DFT (r2SCAN) predicts that SrMg2Al (Cmcm) has a formation energy relative to the convex hull of 25 meV per atom, an energy of cohesion of 2.34 eV atom⁻¹, a density of states at the Fermi level of 0.47 per eV per atom, a band value of the electronic specific heat coefficient of 4.48 mJ/(mol K²) and a D_calc of 2.46 g/cm^3.
DFT (r2SCAN) gives YMgAuZn (F-43m) a formation energy relative to the convex hull of 24 meV per atom, an energy of cohesion of 3.27 eV atom⁻¹, a density of states at the Fermi level of 0.48 per eV per atom, a band value of the electronic specific heat coefficient of 4.52 mJ/(mol K²), a D_calc of 7.79 g/cm^3 and a formation energy per atom including spin-orbit coupling of -0.604 eV atom⁻¹.
DFT (r2SCAN) gives Zr3ZnAl (Cmcm) a formation energy relative to the convex hull of 78 meV per atom, an energy of cohesion of 4.72 eV atom⁻¹, a density of states at the Fermi level of 0.61 per eV per atom, a band value of the electronic specific heat coefficient of 7.15 mJ/(mol K²) and a D_calc of 6.07 g/cm^3.
DFT (r2SCAN) gives SnNbSe2 (P6_3/mmc) a formation energy relative to the convex hull of 23 meV per atom, an energy of cohesion of 4.44 eV atom⁻¹, a density of states at the Fermi level of 0.30 per eV per atom, a band value of the electronic specific heat coefficient of 2.80 mJ/(mol K²), a D_calc of 6.47 g/cm^3 and a formation energy per atom including spin-orbit coupling of -0.753 eV atom⁻¹.
DFT (r2SCAN) predicts that Ba2Pt6ZnGe (C2/m) has a formation energy relative to the convex hull of 63 meV per atom, an energy of cohesion of 5.06 eV atom⁻¹, a density of states at the Fermi level of 0.22 per eV per atom, a band value of the electronic specific heat coefficient of 5.2 mJ/(mol K²), a D_calc of 12.02 g/cm^3 and a formation energy per atom including spin-orbit coupling of -0.662 eV atom⁻¹.
DFT (r2SCAN) predicts that Sc5Au4Al (P4/mmm) has a formation energy relative to the convex hull of 27 meV per atom, an energy of cohesion of 4.52 eV atom⁻¹, a density of states at the Fermi level of 0.59 per eV per atom, a band value of the electronic specific heat coefficient of 13.9 mJ/(mol K²), a D_calc of 8.90 g/cm^3 and a formation energy per atom including spin-orbit coupling of -0.804 eV atom⁻¹.
DFT (r2SCAN) gives Hf4MnBi2 (I4/mcm) a formation energy relative to the convex hull of 0.0 meV per atom, an energy of cohesion of 5.06 eV atom⁻¹, a density of states at the Fermi level of 0.48 per eV per atom, a band value of the electronic specific heat coefficient of 7.91 mJ/(mol K²), a D_calc of 12.24 g/cm^3 and a formation energy per atom including spin-orbit coupling of -0.287 eV atom⁻¹.
DFT (r2SCAN) gives Co5Ga3Sn2 (Cmcm) a formation energy relative to the convex hull of 97 meV per atom, an energy of cohesion of 3.88 eV atom⁻¹, a density of states at the Fermi level of 0.58 per eV per atom, a band value of the electronic specific heat coefficient of 13.7 mJ/(mol K²), a D_calc of 8.63 g/cm^3 and a formation energy per atom including spin-orbit coupling of -0.016 eV atom⁻¹.
DFT (r2SCAN) gives Y3Rh4Si4 (Immm) a formation energy relative to the convex hull of 20 meV per atom, an energy of cohesion of 5.93 eV atom⁻¹, a density of states at the Fermi level of 0.46 per eV per atom, a band value of the electronic specific heat coefficient of 11.9 mJ/(mol K²) and a D_calc of 6.66 g/cm^3.
r²SCAN+U gives Ni2PtNpO8 (Cmmm) a formation energy relative to the convex hull of 37 meV per atom, a density of states at the Fermi level of 0.23 per eV per atom, a band value of the electronic specific heat coefficient of 6.6 mJ/(mol K²), a D_calc of 8.39 g/cm^3 and a formation energy per atom including spin-orbit coupling of -1.629 eV atom⁻¹.
DFT (r2SCAN) predicts that BaPtSi (P2_1/c) has a formation energy relative to the convex hull of 80 meV per atom, an energy of cohesion of 5.13 eV atom⁻¹, a density of states at the Fermi level of 0.37 per eV per atom, a band value of the electronic specific heat coefficient of 2.61 mJ/(mol K²), a D_calc of 7.73 g/cm^3 and a formation energy per atom including spin-orbit coupling of -0.982 eV atom⁻¹.
DFT (r2SCAN) gives La2Pt4AuAl3 (P-4m2) a formation energy relative to the convex hull of 66 meV per atom, an energy of cohesion of 5.56 eV atom⁻¹, a density of states at the Fermi level of 0.41 per eV per atom, a band value of the electronic specific heat coefficient of 9.7 mJ/(mol K²), a D_calc of 11.25 g/cm^3 and a formation energy per atom including spin-orbit coupling of -1.069 eV atom⁻¹.